r2SCAN with spin–orbit coupling run on monoclinic BiNaO6Si2 (C2/c, no. 15) finished: valence spin splitting = 0.00 meV, valence spin splitting coefficient α = 0.00 eV Å, conduction spin splitting = 0.00 meV, conduction spin splitting coefficient α = 0.00 eV Å
r2SCAN with spin–orbit coupling run on monoclinic cesium aluminum antimonide Cs6AlSb3 (P2_1/m, no. 11) finished: valence spin splitting = 0.00 meV, valence spin splitting coefficient α = 0.00 eV Å, conduction spin splitting = 0.00 meV, conduction spin splitting coefficient α = 0.00 eV Å
r2SCAN with spin–orbit coupling run on tetragonal calcium aluminum niobium oxide Ca2AlNbO6 (I4/m, no. 87) finished: valence spin splitting = 0.00 meV, valence spin splitting coefficient α = 0.00 eV Å, conduction spin splitting = 0.00 meV, conduction spin splitting coefficient α = 0.00 eV Å
r2SCAN with spin–orbit coupling run on monoclinic C3H4N2O2 (C2/c, no. 15) finished: valence spin splitting = 0.00 meV, valence spin splitting coefficient α = 0.00 eV Å, conduction spin splitting = 0.00 meV, conduction spin splitting coefficient α = 0.00 eV Å
r2SCAN with spin–orbit coupling run on monoclinic As2Be3O8 (C2/c, no. 15) finished: valence spin splitting = 0.00 meV, valence spin splitting coefficient α = 0.00 eV Å, conduction spin splitting = 0.00 meV, conduction spin splitting coefficient α = 0.00 eV Å
r2SCAN with spin–orbit coupling run on orthorhombic silver bismuth scandium sulfide AgBi2ScS5 (Cmc2_1, no. 36) finished: valence spin splitting = 0.00 meV, conduction spin splitting = 72 meV, conduction spin splitting coefficient α = 0.78 eV Å
r2SCAN with spin–orbit coupling run on K2TiF6 (P63mc) finished: valence spin splitting = 6 meV, conduction spin splitting = 0.00 meV
r2SCAN with spin–orbit coupling run on monoclinic IK3O6Rb2 (C2/m, no. 12) finished: valence spin splitting = 0.00 meV, valence spin splitting coefficient α = 0.00 eV Å, conduction spin splitting = 0.00 meV, conduction spin splitting coefficient α = 0.00 eV Å
r2SCAN with spin–orbit coupling run on monoclinic strontium hafnium tin oxide Sr2HfSnO6 (P2_1/c, no. 14) finished: valence spin splitting = 0.00 meV, valence spin splitting coefficient α = 0.00 eV Å, conduction spin splitting = 0.00 meV, conduction spin splitting coefficient α = 0.00 eV Å
r2SCAN with spin–orbit coupling run on LuCu2ScO2Se2 (P4mm) finished: valence spin splitting = 0.00 meV, conduction spin splitting = 10 meV
r2SCAN with spin–orbit coupling run on orthorhombic C12H12N2O2S2Zn (Fdd2, no. 43) finished: valence spin splitting = 1 meV, conduction spin splitting = 1 meV
r2SCAN with spin–orbit coupling run on triclinic yttrium copper molybdenum oxide YCuMo2O8 (P1, no. 1) finished: valence spin splitting = 0.00 meV, conduction spin splitting = 5 meV
r2SCAN with spin–orbit coupling run on triclinic C12H17Cl2N2O3Re (P1, no. 1) finished: valence spin splitting = 0.00 meV, conduction spin splitting = 0.00 meV
r2SCAN with spin–orbit coupling run on monoclinic potassium sodium thallium bromide K2NaTlBr4 (P2/m, no. 10) finished: valence spin splitting = 0.00 meV, valence spin splitting coefficient α = 0.00 eV Å, conduction spin splitting = 0.00 meV, conduction spin splitting coefficient α = 0.00 eV Å
r2SCAN with spin–orbit coupling run on LuBiO4 (P21/c) finished: valence spin splitting = 0.00 meV, valence spin splitting coefficient α = 0.00 eV Å, conduction spin splitting = 0.00 meV, conduction spin splitting coefficient α = 0.00 eV Å
r2SCAN with spin–orbit coupling run on orthorhombic francium silver bromide Fr4AgBr3 (Cmmm, no. 65) finished: valence spin splitting = 0.00 meV, valence spin splitting coefficient α = 0.00 eV Å, conduction spin splitting = 0.00 meV, conduction spin splitting coefficient α = 0.00 eV Å
r2SCAN with spin–orbit coupling run on BaSnP2Se8 (P-3) finished: valence spin splitting = 0.00 meV, valence spin splitting coefficient α = 0.00 eV Å, conduction spin splitting = 0.00 meV, conduction spin splitting coefficient α = 0.00 eV Å
r2SCAN with spin–orbit coupling run on orthorhombic barium strontium fluoride Ba2SrF6 (Immm, no. 71) finished: valence spin splitting = 0.00 meV, valence spin splitting coefficient α = 0.00 eV Å, conduction spin splitting = 0.00 meV, conduction spin splitting coefficient α = 0.00 eV Å
r2SCAN with spin–orbit coupling run on LiMo2O5(AsO4) (Pmmn) finished: valence spin splitting = 0.00 meV, valence spin splitting coefficient α = 0.00 eV Å, conduction spin splitting = 0.00 meV, conduction spin splitting coefficient α = 0.00 eV Å
r2SCAN with spin–orbit coupling run on rhombohedral calcium mercury uranium sulfide Ca2HgUS6 (R3, no. 146) finished: valence spin splitting = 4 meV, conduction spin splitting = 66 meV
r2SCAN with spin–orbit coupling run on triclinic C16H12ClNO3 (P-1, no. 2) finished: valence spin splitting = 0.00 meV, valence spin splitting coefficient α = 0.00 eV Å, conduction spin splitting = 0.00 meV, conduction spin splitting coefficient α = 0.00 eV Å
r2SCAN with spin–orbit coupling run on monoclinic actinium cadmium zirconium oxide Ac2CdZrO6 (P2_1/c, no. 14) finished: valence spin splitting = 0.00 meV, valence spin splitting coefficient α = 0.00 eV Å, conduction spin splitting = 0.00 meV, conduction spin splitting coefficient α = 0.00 eV Å
r2SCAN with spin–orbit coupling run on tetragonal zinc aluminum sulfide Zn5Al2S8 (I-4m2, no. 119) finished: valence spin splitting = 0.00 meV, conduction spin splitting = 0.00 meV
r2SCAN with spin–orbit coupling run on Bi2SeSI2 (Pm) finished: valence spin splitting = 83 meV, conduction spin splitting = 12 meV, conduction spin splitting coefficient α = 0.38 eV Å
r2SCAN with spin–orbit coupling run on Cs3KAs2O5 (Cm) finished: valence spin splitting = 0.00 meV, conduction spin splitting = 0.00 meV
r2SCAN with spin–orbit coupling run on cubic La6O12Sb4Te3 (Fd-3m, no. 227) finished: valence spin splitting = 0.00 meV, valence spin splitting coefficient α = 0.00 eV Å, conduction spin splitting = 0.00 meV, conduction spin splitting coefficient α = 0.00 eV Å
r2SCAN with spin–orbit coupling run on monoclinic strontium calcium lead selenide SrCa2PbSe4 (P2/m, no. 10) finished: valence spin splitting = 0.00 meV, valence spin splitting coefficient α = 0.00 eV Å, conduction spin splitting = 0.00 meV, conduction spin splitting coefficient α = 0.00 eV Å
r2SCAN with spin–orbit coupling run on tetragonal molybdenum oxide MoO3 (P4/nmm, no. 129) finished: valence spin splitting = 0.00 meV, valence spin splitting coefficient α = 0.00 eV Å, conduction spin splitting = 0.00 meV, conduction spin splitting coefficient α = 0.00 eV Å
r2SCAN with spin–orbit coupling run on triclinic C7H9AgF4O4S2 (P-1, no. 2) finished: valence spin splitting = 0.00 meV, valence spin splitting coefficient α = 0.00 eV Å, conduction spin splitting = 0.00 meV, conduction spin splitting coefficient α = 0.00 eV Å
r2SCAN with spin–orbit coupling run on orthorhombic strontium zinc oxide Sr2ZnO3 (Pnma, no. 62) finished: valence spin splitting = 0.00 meV, valence spin splitting coefficient α = 0.00 eV Å, conduction spin splitting = 0.00 meV, conduction spin splitting coefficient α = 0.00 eV Å
r2SCAN with spin–orbit coupling run on K2SnAsH (P21/m) finished: valence spin splitting = 0.00 meV, valence spin splitting coefficient α = 0.00 eV Å, conduction spin splitting = 0.00 meV, conduction spin splitting coefficient α = 0.00 eV Å
r2SCAN with spin–orbit coupling run on InTe (R-3m) finished: valence spin splitting = 0.00 meV, valence spin splitting coefficient α = 0.00 eV Å, conduction spin splitting = 0.00 meV, conduction spin splitting coefficient α = 0.00 eV Å